We ran r2SCAN+rVV10 on Cs3Na2CeBr9 (space group P-3m1) and found that its energy above hull is 41 meV/atom, its cohesive energy is 3.39 eV/atom and its density is 4.00 g/cm³.
We ran r2SCAN+rVV10 on In6Ga3Br14 (space group P3) and found that its energy above hull is 54 meV/atom, its cohesive energy is 2.78 eV/atom and its density is 4.47 g/cm³.
We ran r2SCAN+U+rVV10 on monoclinic PbMnI₄ (space group C2/m, no. 12) and found that its energy above hull is 21 meV/atom, its density is 5.54 g/cm³ and its formation energy with spin-orbit coupling is -0.717 eV/atom.
We ran r2SCAN+U on AlMoO3 (space group P21/m) and found that its energy above hull is 89 meV/atom and its density is 4.76 g/cm³.